First-principles data

r2SCAN+rVV10 gives CuInTe₂ [I4̄2d, tetragonal] a magnetic moment per formula unit of 0.00 μB. DFT-r2SCAN gives MgCo₂ [Fd3̄m, cubic] a total magnetic moment of 3.22 μB per formula unit. DFT-r2SCAN gives GaB₃₁N₃₂ [P4̄3m, cubic] a total magnetic moment of 0.00 μB/formula unit. r2SCAN+rVV10 predicts that AgMg2InSe4 [Pmn21] has a magnetic moment per formula unit of 0.00 μB. r2SCAN+rVV10 predicts that InFeGaF₆ [C2, monoclinic] has a net magnetic moment of 4.00 μB per formula unit. DFT-PBE gives KB3H3 [Fm-3m] a total magnetic moment of 0.00 μB per formula unit. DFT-PBE gives CrRh₆SnC [F4̄3m, cubic] a net magnetic moment of 2.28 μB/formula unit. DFT-r2SCAN predicts that V₆WFe₅ [Immm, orthorhombic] has a total magnetic moment of 3.71 μB per formula unit. DFT-PBEsol gives PuOF [P4/nmm, tetragonal] (remark: other calculations of this phase find no net moment) a magnetic moment per formula unit of 5.00 μB. DFT-r2SCAN predicts that LaO(NO₃) [P6̄2m, hexagonal] has a total magnetic moment of 0.00 μB/formula unit. r2SCAN+rVV10 gives K₂ZnZrSe₄ [Cm, monoclinic] a total spin moment of 0.00 μB per formula unit. DFT-r2SCAN gives CaScOsH₆ [F4̄3m, cubic] a total magnetic moment of 0.91 μB per formula unit. DFT-PBE gives GdLu2ScO6 [P-1] a net moment per formula unit of 0.00 μB. DFT-r2SCAN gives Ti8C2N3 [R-3m] a total magnetic moment per formula unit of 0.00 μB. DFT (LDA) predicts that MnPtNiGa [F-43m] has a magnetic moment per formula unit of 3.97 μB. DFT-r2SCAN gives Zr₂Ni₃Pd₆Sn [P6₃/mmc, hexagonal] a magnetic moment of 0.00 μB per formula unit. r2SCAN+U gives LiNiVF₇ [C222₁, orthorhombic] a magnetic moment of 0.00 μB per formula unit. r2SCAN+D3(BJ) gives Ca₂FeO₃Br [P4/nmm, tetragonal] (remark: not the ground state) a magnetic moment of 4.72 μB/formula unit. DFT-r2SCAN predicts that Na₅Mg₆Zn₄Al₅S₂₀ [Cm, monoclinic] has a total magnetic moment of 0.00 μB per formula unit. r2SCAN+rVV10 predicts that Cu₃NbTe₂S₂ [Cmm2, orthorhombic] has a total magnetic moment of 0.00 μB per formula unit. DFT-r2SCAN gives Cu₂CrNiO₄ [P2/c, monoclinic] (remark: another spin order may be lower) a total magnetic moment of 4.0 μB per formula unit. DFT-r2SCAN gives ScPt₃B [P4mm, tetragonal] a magnetic moment of 0.00 μB per formula unit. r2SCAN+D4 predicts that BiSI [P3m1, trigonal] has a total magnetic moment of 0.00 μB/formula unit. DFT-r2SCAN gives TaMn₂S₆ [C2/m, monoclinic] (remark: other calculations of this phase find no net moment) a total magnetic moment per formula unit of 5.26 μB. DFT-r2SCAN predicts that PbMo₆O₁₂ [R3̄, rhombohedral] has a total spin moment per formula unit of 0.00 μB. DFT-PBE gives CrVS4 [Cmmm] (remark: another spin order may be lower) a magnetic moment of 2.92 μB/formula unit. DFT-r2SCAN gives CaAuPb [F4̄3m, cubic] a total magnetic moment of 0.00 μB per formula unit. DFT-PBEsol predicts that MnFeCoNi [I-4m2] (remark: another spin order may be lower) has a magnetic moment per formula unit of 3.97 μB. DFT-r2SCAN gives Mo₃ReC₄ [P6̄m2, hexagonal] a M_tot per f.u. of 0.00 μ_B. r2SCAN+rVV10 gives MnPdSb₆ [C2/m, monoclinic] a total magnetic moment of 0.00 μB/formula unit. r2SCAN+rVV10 predicts that CsSc13Hf6S32 [P2/m] has a magnetic moment of 0.00 μB per formula unit. DFT-HSE06 gives Rb₂LiLuF₆ [P6₃mc, hexagonal] a total spin moment of 0.00 μB per formula unit.